Computed values

| compound | symmetry | method | remark | result |
|---|---|---|---|---|
| cubic Cu6Ti2B | Fm-3m | PBEsol | - | cell volume V 435.9 Å³; number of atoms in the cell 36 |
| EuB2O4 | Aea2 | r2SCAN | - | cell volume V 341.6 Å³; number of atoms in the cell 28 |
| monoclinic SnHgCu2S2Se2 | C2 | r2SCAN | - | cell volume V 367.6 Å³; number of formula units Z 2 |
| rutile-type cobalt fluoride | - | HSE06+D3 | D3 may have made this false | cell volume V (6 atoms) 69.60 Å³ |
| tetragonal VGeW | I4mm | r2SCAN | - | cell volume V 86.71 Å³; number of formula units Z 2 |
| hexagonal Be2Sc | P6_3/mmc | rev-vdW-DF2 | - | cell volume V 152.0 Å³; number of atoms in the cell 12; volume per atom 12.67 Å³ |
| tetragonal Ru3Nb2Mg | P4/mmm | PBEsol | - | cell volume V (Z = 1) 92.18 Å³ |
| W5Si2 | P4/mmm | r2SCAN | - | cell volume V 207.8 Å³; number of atoms in the cell 14 |
| Y4TiN5 | I4/m | PET-MAD-S 1.6 (machine-learned potential) | - | cell volume V (Z = 2) 273.4 Å³ |
| tetragonal PaScBa2O6 | I4/m | r2SCAN | - | cell volume V (Z = 2) 312.0 Å³; volume per atom 15.60 Å³ |
| monoclinic Sn4Pd2CaSrSi2 | C2 | r2SCAN | - | cell volume V 472.2 Å³; number of formula units Z 2 |
| triclinic Hf15SiO32 | P1 | r2SCAN | - | cell volume V 548.6 Å³; number of formula units Z 1 |
| LiCaIn2 | F-43m | PW91 | - | cell volume V (Z = 4) 393.2 Å³ |
| monoclinic ordered SnSi0.5Ge0.5Se3 | P2_1 | rVV10 | - | cell volume V (20 atoms) 565.0 Å³ |
| 4Hc-tantalum diselenide | - | optB86b-vdW | - | cell volume V (12 atoms) 262.8 Å³ |
| triclinic Ba3CdCr4P8O32 | P1 | r2SCAN+U | - | cell volume V 625.4 Å³; number of atoms in the cell 48 |